Within r2SCAN meta-GGA, Y2CuGa (space group Fm-3m) is found to have a permittivity at 633 nm (ε1) of 1.4 and a permittivity at 633 nm (ε2) of 18.
Within SevenNet-l3i5 (machine-learned potential), Ta$_{2}$CN (space group P$\bar{3}$m1) is found to have a volume of 11 Å³/atom.
Within r²SCAN shifted to the HSE06 gap, MgGeF6 (space group R-3) is found to have a refractive index at long wavelengths of 1.40, an electronic permittivity of 1.96, a refractive index at 589 nm of 1.40, a birefringence at long wavelengths of 0.001, a birefringence at 589 nm of 0.001 and a Abbe number of 120.
Within r2SCAN meta-GGA, Ho$_{2}$SiO$_{4}$S (space group Pbcm) is found to have a highest polar longitudinal frequency of 1022 cm-1.
Within r2SCAN meta-GGA, Ba$_{2}$AgCu (space group P4/mmm) is found to have a density of 5.780 g/cm³, a mean distance to the nearest neighbour of 3.440 Å, a lattice constant a of 3.989 Å, a lattice constant c of 8.052 Å and a mean distance from the Ag site to its 8 nearest neighbours of 3.518 Å.
Within r2SCAN meta-GGA, Co$_{3}$IrSi$_{2}$ (space group Pmc2$_{1}$) is found to have an energy of formation of -0.4 eV/atom.
Within r2SCAN meta-GGA, the (011) surface of Hf3Ni5 (space group Cmcm) (no spin) is found to have a work function of 4.1 eV.
Within r2SCAN meta-GGA, Y$_{2}$Au$_{2}$In$_{3}$ (space group C2/m) is found to have an interband ε2 (3 eV) of 12 and an interband ε2 (5 eV) of 6.5.